crystal & space group & theory & calculated Eg [eV] \\
\hline
HfCsON & Pca2₁ & HSE06 & 4.34 \\